With hybrid DFT (HSE06), we obtain for Ca2Pt3Cu [R-3m, no. 166] a unit cell volume (hexagonal axes) of 328.1 Å³, a number of formula units Z of 3 and a volume per atom of 18.23 Å³.
With DFT (r2SCAN), we obtain for V2GaC MAX phase a volume of the unit cell (8 atoms) of 94.24 Å³.
Calculations on Cr4Mo3WN8 [P-3m1, no. 164] with DFT-PBEsol (remark: doubtful) yield a volume of the unit cell of 142.1 Å³ and a number of formula units Z of 1.
With DFT-PBE, we obtain for AuNiSn2 [R3] a unit-cell volume (hexagonal axes, 36 atoms) of 737.7 Å³.
Calculations on 15R-ZnS [R3m] with DFT-PBEsol yield a conventional cell volume (hexagonal axes, 30 atoms) of 577.2 Å³.
With DFT (r2SCAN), we obtain for Pb2ZrNbO6 [P4/mmm, no. 123] a unit-cell volume (10 atoms) of 139.0 Å³ and a volume per atom of 13.90 Å³.
Calculations on Y2SiP [Cmcm] with DFT (r2SCAN) yield a cell volume V of 360.2 Å³, a number of formula units Z of 4 and a volume per atom of 22.51 Å³.
With optB86b-vdW, we obtain for Ca2CdN2 [I4/mmm, no. 139] a unit cell volume (Z = 2) of 169.3 Å³.
Calculations on La2Ni2I [P-6m2, no. 187] with DFT (r2SCAN) yield a unit cell volume of 130.6 Å³ and a number of formula units Z of 1.
With DFT (r2SCAN), we obtain for ScAl5N6 [C2/m, no. 12] a unit cell volume (Z = 2) of 211.3 Å³.
With optB86b-vdW, we obtain for Ir4Sn3Pb5 [P-43m, no. 215] a unit-cell volume (12 atoms) of 281.6 Å³.
With SevenNet-l3i5 (machine-learned potential), we obtain for rutile VO2 [P42/mnm, no. 136] (remark: doubtful: it relaxed to a cell whose proportions differ from the given one's by over 8%) a unit cell volume of 61.86 Å³, a number of atoms in the cell of 6 and a volume per atom of 10.31 Å³.
With MS2, we obtain for UAs2 [P4/nmm] a unit-cell volume of 123.1 Å³, a number of formula units Z of 2 and a volume per atom of 20.51 Å³.
With DFT (r2SCAN), we obtain for KVS2O8 [C2/m, no. 12] a unit cell volume of 329.5 Å³, a number of formula units Z of 2 and a volume per atom of 13.73 Å³.
Calculations on alpha-quartz SiO2 [P3121] with DFT-PBEsol yield a cell volume V of 116.1 Å³ and a number of formula units Z of 3.
With DFT-PBEsol, we obtain for zinc blende GaAs [F-43m, no. 216] a unit cell volume of 181.4 Å³ and a number of atoms in the cell of 8.
Calculations on CuSn2As3 [Cc, no. 9] with r2SCAN+rVV10 yield a unit-cell volume of 605.5 Å³ and a number of atoms in the cell of 24.
Calculations on Ba3Pd2O7 [I4/mmm, no. 139] with DFT (r2SCAN) yield a conventional cell volume of 351.4 Å³, a number of formula units Z of 2 and a volume per atom of 14.64 Å³.
With DFT (r2SCAN), we obtain for LaAlSi [I-4m2, no. 119] a cell volume V (Z = 4) of 276.4 Å³.
Calculations on Ca2VN3 [C2/c, no. 15] with r2SCAN+D3(BJ)-ATM yield a volume of the conventional unit cell (24 atoms) of 338.0 Å³.
Calculations on Ba3InO [Pm-3m] with MACE-MPA-0 (machine-learned potential) yield a cell volume V (Z = 1) of 169.6 Å³.
With DFT (r2SCAN), we obtain for TbAuBi [P63mc, no. 186] a unit cell volume (6 atoms) of 162.2 Å³.
With PET-MAD-S 1.6 (machine-learned potential), we obtain for MoRuGe4 [P21/m, no. 11] a volume of the unit cell (Z = 2) of 185.5 Å³ and a volume per atom of 15.46 Å³.
With hybrid DFT (HSE06), we obtain for Mg3MnO4 [R-3m, no. 166] a unit-cell volume (hexagonal axes, Z = 3) of 232.1 Å³.